Computed values

Q: What does rev-vdW-DF2 give for InBi (P4/nmm)?
A: The total magnetic moment per formula unit is 0.00 μB.

Task: estimate the r2SCAN+U result for AgNpBr$_{5}$ (C2/c).
Answer: total magnetic moment per formula unit 0.00 μB

Q: What does DFT (PBE) give for tetragonal KHF$_{2}$?
A: The total magnetic moment per formula unit is 0.00 μB.

Task: estimate the r2SCAN+rVV10 result for CsBi$_{5}$Te$_{8}$ (C2/m).
Answer: total magnetic moment per formula unit 0.00 μB

Task: estimate the DFT (PBE) result for Zr5FeSn3 (P63/mcm).
Answer: total magnetic moment per formula unit 0.00 μB

Q: What does r2SCAN meta-GGA give for RbV4O10 (C2/m) (remark: other calculations of this phase find no net moment)?
A: The total magnetic moment per formula unit is 1.01 μB.

Task: estimate the r2SCAN meta-GGA result for Tl$_{3}$AlF$_{6}$ (C2/m).
Answer: total magnetic moment per formula unit 0.00 μB

Task: estimate the r2SCAN meta-GGA result for SrB$_{2}$O$_{3}$F$_{2}$ (P2$_{1}$).
Answer: total magnetic moment per formula unit 0.00 μB

Task: estimate the r2SCAN meta-GGA result for WPt (Pmmn).
Answer: total magnetic moment per formula unit 0.00 μB

Task: estimate the r2SCAN meta-GGA result for α-PbBiVO$_{5}$.
Answer: total magnetic moment per formula unit 0.00 μB

Task: estimate the r2SCAN meta-GGA result for ScTi$_{2}$Mn (P4/mmm).
Answer: total magnetic moment per formula unit 0.27 μB

Q: What does DFT (PBEsol) give for magnesioferrite (MgFe$_{2}$O$_{4}$) (remark: not the ground state)?
A: The total magnetic moment per formula unit is 8.48 μB.